Sr₂Zr₃O₈ (C2/m), at a temperature of 600 K by r²SCAN → third- to second-order force ratio F3/F2 in percent at classical thermal displacements 21, four-phonon percentage of the total scattering rate of heat-carrying phonons 8, percentage contribution of tunneling to thermal conductivity 15
SmMoO₄Cl (C2/m), at a temperature of 300 K by r²SCAN → third- to second-order force ratio F3/F2 in percent at classical thermal displacements 14, four-phonon percentage of the total scattering rate of heat-carrying phonons 24, percentage contribution of tunneling to thermal conductivity 16
NaDyPd6O8 (Pm-3), at 300 K by r²SCAN → third- to second-order force ratio F3/F2 in percent at classical thermal displacements 16, four-phonon percentage of the total scattering rate of heat-carrying phonons 11, percentage contribution of tunneling to thermal conductivity 3
ZnTiN2 (I-42d), at 300 K by r²SCAN → third- to second-order force ratio F3/F2 in percent at classical thermal displacements 16, four-phonon percentage of the total scattering rate of heat-carrying phonons 4, percentage contribution of tunneling to thermal conductivity 1
Mo3S4 (R-3), at 300 K by r²SCAN → third- to second-order force ratio F3/F2 in percent at classical thermal displacements 17, four-phonon percentage of the total scattering rate of heat-carrying phonons 2, percentage contribution of tunneling to thermal conductivity 2
NaZnAs (P4/nmm), at a temperature of 300 K by r²SCAN → third- to second-order force ratio F3/F2 in percent at classical thermal displacements 24, four-phonon percentage of the total scattering rate of heat-carrying phonons 11, percentage contribution of tunneling to thermal conductivity 6
PbPdF₄ (I4/mcm), at a temperature of 300 K by r²SCAN → third- to second-order force ratio F3/F2 in percent at classical thermal displacements 21, four-phonon percentage of the total scattering rate of heat-carrying phonons 14, percentage contribution of tunneling to thermal conductivity 17
ZnCr₂O₄ (Fd3̄m), at a temperature of 300 K by r²SCAN+U → third- to second-order force ratio F3/F2 in percent at classical thermal displacements 15, four-phonon percentage of the total scattering rate of heat-carrying phonons 6, percentage contribution of tunneling to thermal conductivity 1
Y₂ScN₃ (P3̄m1), at a temperature of 300 K by r²SCAN → third- to second-order force ratio F3/F2 in percent at classical thermal displacements 11, four-phonon percentage of the total scattering rate of heat-carrying phonons 9, percentage contribution of tunneling to thermal conductivity 4
α-Na₂PtO₃ (C2/c), at a temperature of 300 K by r²SCAN → third- to second-order force ratio F3/F2 in percent at classical thermal displacements 16, four-phonon percentage of the total scattering rate of heat-carrying phonons 10, percentage contribution of tunneling to thermal conductivity 4
YPS₄ (P1̄), at a temperature of 600 K by r²SCAN+rVV10 → third- to second-order force ratio F3/F2 in percent at classical thermal displacements 23, four-phonon percentage of the total scattering rate of heat-carrying phonons 15, percentage contribution of tunneling to thermal conductivity 15
Ba₂Ge₂Se₅ (Pnma), at a temperature of 600 K by r²SCAN+rVV10 → third- to second-order force ratio F3/F2 in percent at classical thermal displacements 29, four-phonon percentage of the total scattering rate of heat-carrying phonons 12, percentage contribution of tunneling to thermal conductivity 29
Ge3Si2O(PO4)6 (P-31c), at 600 K by r²SCAN → third- to second-order force ratio F3/F2 in percent at classical thermal displacements 17, four-phonon percentage of the total scattering rate of heat-carrying phonons 28, percentage contribution of tunneling to thermal conductivity 59
Ba₄InTaO₈ (Cmmm), at a temperature of 600 K by r²SCAN → third- to second-order force ratio F3/F2 in percent at classical thermal displacements 23, four-phonon percentage of the total scattering rate of heat-carrying phonons 22, percentage contribution of tunneling to thermal conductivity 28
wurtz-stannite Cu₂HgSiSe₄, at a temperature of 300 K by r²SCAN → third- to second-order force ratio F3/F2 in percent at classical thermal displacements 22, four-phonon percentage of the total scattering rate of heat-carrying phonons 28, percentage contribution of tunneling to thermal conductivity 10
cubic perovskite KMgH₃, at a temperature of 300 K by r²SCAN → third- to second-order force ratio F3/F2 in percent at classical thermal displacements 18, four-phonon percentage of the total scattering rate of heat-carrying phonons 6, percentage contribution of tunneling to thermal conductivity 2